DFT results

- GeTe$_{4}$Zr [Cmc2$_{1}$, No. 36]: PBE0 enthalpy of formation -0.64 eV atom⁻¹
- VZn intermetallic [Cmme, No. 67]: r²SCAN enthalpy of formation -0.07 eV atom⁻¹
- Hf5Sb4 [P63/mcm]: r2SCAN+SOC enthalpy of formation -0.50 eV atom⁻¹
- Ba2ZrS4 [Pnma]: r2SCAN+rVV10 enthalpy of formation -2.15 eV atom⁻¹
- TaRuCo [P63/mmc]: GGA-PBEsol enthalpy of formation -0.30 eV atom⁻¹
- Hf$_{2}$VTe$_{2}$ (hafnium vanadium telluride) [I4/mmm, No. 139]: r2SCAN+rVV10 enthalpy of formation -0.61 eV atom⁻¹
- Ga5AlSb4As2 [Cm]: r²SCAN enthalpy of formation -0.29 eV atom⁻¹
- Y$_{5}$ZnSe$_{4}$ (yttrium zinc selenide) [I4/m, No. 87]: r²SCAN enthalpy of formation -1.73 eV atom⁻¹